First-principles data

InBa2SbO6 (Fm-3m, #225), 600 K by r2SCAN => frequency below which phonons contribute 50% of κ_L in 100 nm grains 103 cm^-1, frequency below which phonons contribute 90% of κ_L in 100 nm grains 519 cm^-1
Mn4Sr7O15 (P2_1/c, #14), 600 K by r2SCAN+U => frequency below which phonons contribute 50% of κ_L in 100 nm grains 54 cm^-1, frequency below which phonons contribute 90% of κ_L in 100 nm grains 503 cm^-1
Mg2Co3O8 (P63mc), at 300 K by r2SCAN+U => frequency below which phonons contribute 50% of κ_L in 100 nm grains 118 cm^-1, frequency below which phonons contribute 90% of κ_L in 100 nm grains 226 cm^-1
AgYBaS3 (Cmcm, #63), 300 K by r2SCAN => frequency below which phonons contribute 50% of κ_L in 100 nm grains 63 cm^-1, frequency below which phonons contribute 90% of κ_L in 100 nm grains 144 cm^-1
GaPSe4 (I-4, #82), 300 K by r2SCAN+rVV10 => frequency below which phonons contribute 50% of κ_L in 100 nm grains 45 cm^-1, frequency below which phonons contribute 90% of κ_L in 100 nm grains 104 cm^-1
GaEu3O6 (Cmc2_1, #36), 300 K by r2SCAN => frequency below which phonons contribute 50% of κ_L in 100 nm grains 62 cm^-1, frequency below which phonons contribute 90% of κ_L in 100 nm grains 162 cm^-1
Zn2CaN2 (P-3m1, #164), 600 K by r2SCAN => frequency below which phonons contribute 50% of κ_L in 100 nm grains 108 cm^-1, frequency below which phonons contribute 90% of κ_L in 100 nm grains 259 cm^-1
CuInF6 (R-3), at 300 K by r2SCAN => frequency below which phonons contribute 50% of κ_L in 100 nm grains 64 cm^-1, frequency below which phonons contribute 90% of κ_L in 100 nm grains 168 cm^-1
AlPbIO6 (P312, #149), 300 K by r2SCAN => frequency below which phonons contribute 50% of κ_L in 100 nm grains 106 cm^-1, frequency below which phonons contribute 90% of κ_L in 100 nm grains 353 cm^-1
Cr3NiS6 (R-3, #148), 300 K by r2SCAN => frequency below which phonons contribute 50% of κ_L in 100 nm grains 77 cm^-1, frequency below which phonons contribute 90% of κ_L in 100 nm grains 155 cm^-1
Lu2Cs3Cl9 (R-3c, #167), 300 K by r2SCAN+rVV10 => frequency below which phonons contribute 50% of κ_L in 100 nm grains 25 cm^-1, frequency below which phonons contribute 90% of κ_L in 100 nm grains 84 cm^-1
MoGaO4 (I4_1md, #109), 600 K by r2SCAN+U => frequency below which phonons contribute 50% of κ_L in 100 nm grains 105 cm^-1, frequency below which phonons contribute 90% of κ_L in 100 nm grains 289 cm^-1
triple perovskite Nb2CoBa3O9, 600 K by r2SCAN+U => frequency below which phonons contribute 50% of κ_L in 100 nm grains 82 cm^-1, frequency below which phonons contribute 90% of κ_L in 100 nm grains 326 cm^-1
CsCa(CO3)F (P-62m), at 300 K by r2SCAN => frequency below which phonons contribute 90% of κ_L in 100 nm grains 270 cm^-1
RhYBa3O6 (R-3c, #167), 300 K by r2SCAN => frequency below which phonons contribute 50% of κ_L in 100 nm grains 76 cm^-1, frequency below which phonons contribute 90% of κ_L in 100 nm grains 234 cm^-1
ScNiZnO4 (C2/c, #15), 300 K by r2SCAN+U => frequency below which phonons contribute 50% of κ_L in 100 nm grains 92 cm^-1, frequency below which phonons contribute 90% of κ_L in 100 nm grains 244 cm^-1
NbMnBa2O6 (C2/c, #15), 600 K by r2SCAN+U => frequency below which phonons contribute 50% of κ_L in 100 nm grains 69 cm^-1, frequency below which phonons contribute 90% of κ_L in 100 nm grains 260 cm^-1
AlScZnS4 (Imma, #74), 600 K by r2SCAN => frequency below which phonons contribute 50% of κ_L in 100 nm grains 66 cm^-1, frequency below which phonons contribute 90% of κ_L in 100 nm grains 183 cm^-1
Cd3HgO4 (Pmn2_1, #31), 300 K by r2SCAN => frequency below which phonons contribute 50% of κ_L in 100 nm grains 70 cm^-1, frequency below which phonons contribute 90% of κ_L in 100 nm grains 152 cm^-1
KRbS (Pnma, #62), 300 K by r2SCAN+rVV10 => frequency below which phonons contribute 50% of κ_L in 100 nm grains 40 cm^-1, frequency below which phonons contribute 90% of κ_L in 100 nm grains 142 cm^-1
AlNiS2 (I2_12_12_1, #24), 600 K by r2SCAN => frequency below which phonons contribute 50% of κ_L in 100 nm grains 55 cm^-1, frequency below which phonons contribute 90% of κ_L in 100 nm grains 141 cm^-1
NiSr2TeO6 (P2_1/c, #14), 600 K by r2SCAN+U => frequency below which phonons contribute 50% of κ_L in 100 nm grains 71 cm^-1, frequency below which phonons contribute 90% of κ_L in 100 nm grains 431 cm^-1
Ni3B7O13I (F-43c, #219), 300 K by r2SCAN+U => frequency below which phonons contribute 50% of κ_L in 100 nm grains 191 cm^-1, frequency below which phonons contribute 90% of κ_L in 100 nm grains 697 cm^-1
KBe2B3O7 (C2/c), at 300 K by r2SCAN => frequency below which phonons contribute 50% of κ_L in 100 nm grains 106 cm^-1, frequency below which phonons contribute 90% of κ_L in 100 nm grains 511 cm^-1